Calculated properties

1. half-Heusler NbRuSb [F-43m]: r2SCAN+SOC spin-orbit-induced spin splitting in the valence band 0.00 meV, conduction-band spin splitting 0.00 meV
2. TeO2 [Ima2]: r2SCAN+SOC spin-orbit-induced spin splitting in the valence band 55 meV, conduction-band spin splitting 35 meV
3. CsPbCuS2 [P2/c]: r2SCAN+SOC spin-orbit-induced spin splitting in the valence band 0.00 meV, spin-splitting coefficient α_VB 0.00 eV Å, conduction-band spin splitting 0.00 meV, conduction-band spin-splitting coefficient α 0.00 eV Å
4. Ca2PdCl8 [C2/m]: r2SCAN+SOC spin-orbit-induced spin splitting in the valence band 0.00 meV, spin-splitting coefficient α_VB 0.00 eV Å, conduction-band spin splitting 0.00 meV, conduction-band spin-splitting coefficient α 0.00 eV Å
5. CsBaVO4 [Pnma]: r2SCAN+SOC spin-orbit-induced spin splitting in the valence band 0.00 meV, spin-splitting coefficient α_VB 0.00 eV Å, conduction-band spin splitting 0.00 meV, conduction-band spin-splitting coefficient α 0.00 eV Å
6. C10H17NO6 [P2_1]: r2SCAN+SOC spin-orbit-induced spin splitting in the valence band 0.00 meV, conduction-band spin splitting 0.00 meV
7. FrAgH2 [Fd-3m]: r2SCAN+SOC spin-orbit-induced spin splitting in the valence band 0.00 meV, spin-splitting coefficient α_VB 0.00 eV Å, conduction-band spin splitting 0.00 meV, conduction-band spin-splitting coefficient α 0.00 eV Å
8. HfP2O6Cl2 [P-3m1]: r2SCAN+SOC spin-orbit-induced spin splitting in the valence band 0.00 meV, spin-splitting coefficient α_VB 0.00 eV Å, conduction-band spin splitting 0.00 meV, conduction-band spin-splitting coefficient α 0.00 eV Å
9. CaAgRhF6 [P42nm]: r2SCAN+SOC spin-orbit-induced spin splitting in the valence band 14 meV, spin-splitting coefficient α_VB 0.10 eV Å, conduction-band spin splitting 0.00 meV
10. C13H16BNO2 [C2/c]: r2SCAN+SOC spin-orbit-induced spin splitting in the valence band 0.00 meV, spin-splitting coefficient α_VB 0.00 eV Å, conduction-band spin splitting 0.00 meV, conduction-band spin-splitting coefficient α 0.00 eV Å
11. C2H2F3NO [P212121]: r2SCAN+SOC spin-orbit-induced spin splitting in the valence band 2 meV, conduction-band spin splitting 0.00 meV
12. K3LaBi2O6 [P-3m1]: r2SCAN+SOC spin-orbit-induced spin splitting in the valence band 0.00 meV, spin-splitting coefficient α_VB 0.00 eV Å, conduction-band spin splitting 0.00 meV, conduction-band spin-splitting coefficient α 0.00 eV Å
13. AgPO2F2 [C2/c]: r2SCAN+SOC spin-orbit-induced spin splitting in the valence band 0.00 meV, spin-splitting coefficient α_VB 0.00 eV Å, conduction-band spin splitting 0.00 meV, conduction-band spin-splitting coefficient α 0.00 eV Å
14. AgHg2AlS4 [I-42m]: r2SCAN+SOC spin-orbit-induced spin splitting in the valence band 47 meV, conduction-band spin splitting 0.00 meV, conduction-band spin-splitting coefficient α 0.10 eV Å
15. Zn3(PO4)2·8H2O [C2/m]: r2SCAN+SOC spin-orbit-induced spin splitting in the valence band 0.00 meV, spin-splitting coefficient α_VB 0.00 eV Å, conduction-band spin splitting 0.00 meV, conduction-band spin-splitting coefficient α 0.00 eV Å
16. RbScSe2 [P6_3/mmc]: r2SCAN+SOC spin-orbit-induced spin splitting in the valence band 0.00 meV, spin-splitting coefficient α_VB 0.00 eV Å, conduction-band spin splitting 0.00 meV, conduction-band spin-splitting coefficient α 0.00 eV Å
17. Ba2SiS4 [Ama2]: r2SCAN+SOC spin-orbit-induced spin splitting in the valence band 0.00 meV, conduction-band spin splitting 1 meV
18. Ba2RhPaO6 [Fm-3m]: r2SCAN+SOC spin-orbit-induced spin splitting in the valence band 0.00 meV, spin-splitting coefficient α_VB 0.00 eV Å, conduction-band spin splitting 0.00 meV, conduction-band spin-splitting coefficient α 0.00 eV Å
19. Mo3Te4Se2 [P-6m2]: r2SCAN+SOC spin-orbit-induced spin splitting in the valence band 220 meV, conduction-band spin splitting 16 meV
20. SrSn(PO4)2 [C2/c]: r2SCAN+SOC spin-orbit-induced spin splitting in the valence band 0.00 meV, spin-splitting coefficient α_VB 0.00 eV Å, conduction-band spin splitting 0.00 meV, conduction-band spin-splitting coefficient α 0.00 eV Å
21. ordered Rb0.5K0.5AgBr2 [I222]: r2SCAN+SOC spin-orbit-induced spin splitting in the valence band 0.00 meV, spin-splitting coefficient α_VB 0.05 eV Å, conduction-band spin splitting 0.00 meV
22. chalcopyrite MgGeP2: r2SCAN+SOC spin-orbit-induced spin splitting in the valence band 0.00 meV, conduction-band spin splitting 0.00 meV, conduction-band spin-splitting coefficient α 0.05 eV Å
23. Cs2BeHfS4 [Fddd]: r2SCAN+SOC spin-orbit-induced spin splitting in the valence band 0.00 meV, spin-splitting coefficient α_VB 0.00 eV Å, conduction-band spin splitting 0.00 meV, conduction-band spin-splitting coefficient α 0.00 eV Å
24. C8H12Cl2N4Zn [P-1]: r2SCAN+SOC spin-orbit-induced spin splitting in the valence band 0.00 meV, spin-splitting coefficient α_VB 0.00 eV Å, conduction-band spin splitting 0.00 meV, conduction-band spin-splitting coefficient α 0.00 eV Å